With HSE06+D3(BJ), we obtain for C8H9NSe in P-1 (+1.5% biaxial strain in the (001) plane, other dimensions held) a calculated electronic band gap of 2.95 eV.
With r2SCAN+rVV10, we obtain for MgSn5Te6 in C2/m an elastic modulus c11 of 82.2 GPa, an elastic modulus c12 of 22.0 GPa, an elastic modulus c13 of 34.0 GPa, an elastic modulus c22 of 83.7 GPa, an elastic modulus c23 of 36.5 GPa and an elastic modulus c33 of 69.5 GPa.
With r²SCAN, we obtain for ordered Cd0.2Mg0.8Se0.2Te0.8 in I4/mmm (at 4 GPa) a lowest Γ-point phonon frequency excluding acoustic modes (imaginary reported as negative) of 26.61 cm^-1.
With r2SCAN with HSE06 band edges, we obtain for O vacancy in La2ZnPtO6 in P21/c (site 4e at 0.35 0.21 0.05, in the growth that favours it most) (remark: further charges may be stable) a formation energy (E_F = E_g/2) of 1.63 eV.